Computed values

Crystal  Symmetry  Case  Method  Result
Ga3Al2P4Sb  Imm2  +4.5% biaxial strain in the (001) plane, other dimensions held  MN15  calculated smallest direct gap 2.647 eV
intermetallic Ba3Y  #25  -  DFT-PBEsol  volume 46.7 Å³/atom
Pb5Bi2S8  P-3m1  -  r2SCAN+rVV10  energy above hull 16 meV/atom; cohesive energy 3.60 eV/atom; density 7.24 g/cm³; formation energy with spin-orbit coupling -0.464 eV/atom
intermetallic V6FePt  #200  -  DFT-r2SCAN  plasma frequency 2.70 eV; rms Fermi velocity 2.37 ×10⁵ m/s; resistivity times mean free path 17.3 ×10⁻¹⁶ Ω m²
Cs2CaP2O6  R-3m  -  DFT-r2SCAN  quadrupole coupling size (O) 5.05 MHz; highest NQR line (O) 1.49 MHz
KLiYF5 (KLYF)  #14  electron transport  HSE06 + spin-orbit coupling  highest power factor over relaxation time (300 K) 3.3 ×10¹⁰ W/(m K² s); highest power factor over relaxation time (600 K) 9.4 ×10¹⁰ W/(m K² s); highest power factor over relaxation time (900 K) 16 ×10¹⁰ W/(m K² s)
strontium zinc silicide SrZnSi  #12  -  DFT-r2SCAN  quadrupole coupling size (Zn) 6.42 MHz; highest NQR line (Zn) 1.80 MHz; field gradient Vzz (Si) 2.11 ×10²¹ V/m²; field gradient's asymmetry (Si) 0.31
Sr2SiGeH12  #166  +1.2% biaxial strain parallel to (0001)  DFT-HSE06  mean electron mass 0.31 m_e
intermetallic SrIn2Bi  #123  -  r2SCAN+rVV10  field gradient Vzz (Sr) 1.94 ×10²¹ V/m²; field gradient's asymmetry (Sr) 0.00; quadrupole coupling size (Sr) 14.3 MHz; highest NQR line (Sr) 2.38 MHz; field gradient Vzz (In) -7.05 ×10²¹ V/m²; field gradient's asymmetry (In) 0.59
intermetallic ZrTiNi  #129  -  DFT-r2SCAN  interband ε2 (3 eV) 20; interband ε2 (5 eV) 9.0
LaPtSiN  #129  -  PET-OMat-S (machine-learned potential)  shear modulus (Hill average) 54.32 GPa; Young's modulus (Hill average) 144.3 GPa; elastic constant C11 170.9 GPa; elastic constant C12 104.4 GPa; elastic constant C13 118.2 GPa; elastic constant C33 277.0 GPa
thallium zirconium telluride Tl4Zr3Te8  #213  temperature: 300  Boltzmann equation in r2SCAN+rVV10  mean lattice thermal conductivity in r2SCAN with dispersion forces at 300 K 0.42 W/(m K); lattice thermal conductivity in its worst direction at 300 K by the Boltzmann equation in r2SCAN 0.42 W/(m K); ratio of the best direction's lattice thermal conductivity to the worst's at 300 K by the Boltzmann equation in r2SCAN 1.00; mean width of the phonons, as a share of their frequency, at 300 K by the Boltzmann equation in r2SCAN 5.43 %; share of the lattice thermal conductivity that is tunnelling between modes at 300 K by the Boltzmann equation in r2SCAN 42.14 %
nickel tantalum oxide NiTaO4  #65  -  DFT-r2SCAN  energy of formation -2.16 eV/atom
sodium barium palladium hydride NaBaPdH3  #194  -  DFT-r2SCAN  hole Frohlich coupling 2.11; hole polaron binding 80 meV; hole polaron mass 1.3 m_e; mean longitudinal polar phonon 37 meV
intermetallic K2LiBi  #63  -  r2SCAN+rVV10  electron mass (along a) 0.15 m_e; electron mass (along c) 0.15 m_e; electron mass (along b) 0.16 m_e
MgTiSn(PO4)3  #161  -  r2SCAN+U  hole mass (along c) 40 m_e